When Ti6MoCo (No. 139) is calculated with r2SCAN, the elastic constant (C11) is 178 GPa, the elastic constant (C12) is 121 GPa, the elastic constant (C13) is 89.6 GPa, the elastic constant (C33) is 152 GPa, the elastic constant (C44) is 51.2 GPa and the elastic constant (C66) is 72.7 GPa.
When C40 tantalum digermanide is calculated with r2SCAN, the elastic constant (C11) is 294 GPa, the elastic constant (C12) is 78.1 GPa, the elastic constant (C13) is 80.8 GPa, the elastic constant (C33) is 421 GPa and the elastic constant (C44) is 112 GPa.
We ran r2SCAN on Fe2Rh3Ir3 (No. 47) and found that its elastic constant (C44) is 187 GPa, its elastic constant (C55) is 194 GPa and its elastic constant (C66) is 189 GPa.
When Fe3Ir5 (Cmmm) is calculated with r2SCAN, the elastic constant (C11) is 395 GPa, the elastic constant (C12) is 223 GPa, the elastic constant (C13) is 224 GPa, the elastic constant (C22) is 407 GPa, the elastic constant (C23) is 190 GPa and the elastic constant (C33) is 407 GPa.
We ran r2SCAN on Y5Sc4Pt4 (I4/m) and found that its elastic constant (C11) is 106 GPa, its elastic constant (C12) is 65.2 GPa, its elastic constant (C13) is 75.8 GPa, its elastic constant (C33) is 115 GPa, its elastic constant (C44) is 23.5 GPa and its elastic constant (C66) is 23.7 GPa.
When Y3PdAg2 (No. 123) is calculated with r2SCAN, the elastic constant (C11) is 118 GPa, the elastic constant (C12) is 59.2 GPa, the elastic constant (C13) is 61.5 GPa, the elastic constant (C33) is 110 GPa, the elastic constant (C44) is 30.3 GPa and the elastic constant (C66) is 32.2 GPa.
We ran r2SCAN+rVV10 on iron phosphorus trisulfide (No. 12) and found that its elastic constant (C11) is 131 GPa, its elastic constant (C12) is 33.3 GPa, its elastic constant (C13) is 6.9 GPa, its elastic constant (C22) is 136 GPa, its elastic constant (C23) is 8.2 GPa and its elastic constant (C33) is 37.4 GPa.
We ran r2SCAN+rVV10 on PtAuTe4 (No. 12) and found that its elastic constant (C44) is 51.0 GPa, its elastic constant (C55) is 39.3 GPa, its elastic constant (C66) is 23.0 GPa, its elastic constant (C15) is -30.4 GPa, its elastic constant (C25) is 5.8 GPa and its elastic constant (C35) is -12.1 GPa.
We ran r2SCAN on HfNb2B6 (No. 191) and found that its elastic constant (C11) is 610 GPa, its elastic constant (C12) is 104 GPa, its elastic constant (C13) is 172 GPa, its elastic constant (C33) is 436 GPa and its elastic constant (C44) is 243 GPa.
When Mg2Pd3Au3 (Pmmm) is calculated with r2SCAN, the elastic constant (C11) is 189 GPa, the elastic constant (C12) is 106 GPa, the elastic constant (C13) is 123 GPa, the elastic constant (C22) is 186 GPa, the elastic constant (C23) is 119 GPa and the elastic constant (C33) is 187 GPa.
When Y2IrAg (No. 225) is calculated with r2SCAN, the elastic constant (C11) is 150 GPa, the elastic constant (C12) is 82.6 GPa and the elastic constant (C44) is 34.6 GPa.
When YRhPtAu (Pmmm) is calculated with r2SCAN, the elastic constant (C44) is 89.3 GPa, the elastic constant (C55) is 88.0 GPa and the elastic constant (C66) is 72.5 GPa.
When Ta2VO6 (No. 12) is calculated with r2SCAN+U, the elastic constant (C44) is 48.9 GPa, the elastic constant (C55) is 90.6 GPa, the elastic constant (C66) is 53.6 GPa, the elastic constant (C15) is 30.0 GPa, the elastic constant (C25) is -2.9 GPa and the elastic constant (C35) is -0.6 GPa.
When TaNbP (Pnma) is calculated with r2SCAN, the elastic constant (C44) is 135 GPa, the elastic constant (C55) is 74.5 GPa and the elastic constant (C66) is 135 GPa.
We ran r2SCAN and HSE06 on AgZn3(CO3)4 (No. 5) and found that its elastic constant (C46) is -14.4 GPa.
When Ga2V2O7 (No. 15) is calculated with r2SCAN+U, the elastic constant (C11) is 153 GPa, the elastic constant (C12) is 101 GPa, the elastic constant (C13) is 89.6 GPa, the elastic constant (C22) is 225 GPa, the elastic constant (C23) is 116 GPa and the elastic constant (C33) is 250 GPa.
When Sc2Zn3In3 (No. 47) is calculated with r2SCAN, the elastic constant (C44) is 55.6 GPa, the elastic constant (C55) is 52.9 GPa and the elastic constant (C66) is 53.9 GPa.
We ran r2SCAN on Y4Mg3Ni2 (P2/m) and found that its elastic constant (C11) is 70.8 GPa, its elastic constant (C12) is 36.9 GPa, its elastic constant (C13) is 37.4 GPa, its elastic constant (C22) is 78.0 GPa, its elastic constant (C23) is 39.7 GPa and its elastic constant (C33) is 69.9 GPa.
When Ti3Co4Zn (No. 166) is calculated with r2SCAN, the elastic constant (C11) is 300 GPa, the elastic constant (C12) is 106 GPa, the elastic constant (C13) is 97.3 GPa, the elastic constant (C33) is 302 GPa, the elastic constant (C44) is 86.0 GPa and the elastic constant (C14) is -13.7 GPa.
When gold(II) sulfate (No. 61) is calculated with r2SCAN+rVV10, the elastic constant (C44) is 10.0 GPa, the elastic constant (C55) is 19.8 GPa and the elastic constant (C66) is 13.0 GPa.
When ordered Sr0.5Ca0.5Pt5 (No. 47) is calculated with r2SCAN, the elastic constant (C44) is 67.2 GPa, the elastic constant (C55) is 74.0 GPa and the elastic constant (C66) is 75.5 GPa.
When LaY2Ag3 (No. 123) is calculated with r2SCAN, the elastic constant (C11) is 86.3 GPa, the elastic constant (C12) is 55.0 GPa, the elastic constant (C13) is 53.9 GPa, the elastic constant (C33) is 93.4 GPa, the elastic constant (C44) is 28.0 GPa and the elastic constant (C66) is 33.5 GPa.
When MgZnGe2O6 (No. 15) is calculated with r2SCAN, the elastic constant (C46) is 25.6 GPa.
When TiCuZnSn (Pmmm) is calculated with r2SCAN, the elastic constant (C44) is 69.6 GPa, the elastic constant (C55) is 70.9 GPa and the elastic constant (C66) is 80.3 GPa.